DFT results

Crystal; Symmetry; Functional; Unit cell volume [Å³]; Number of atoms in the cell; Volume per atom [Å³]
K2Hg3Ge2Se8; Aea2; r2SCAN+rVV10; 1720; 60; 28.66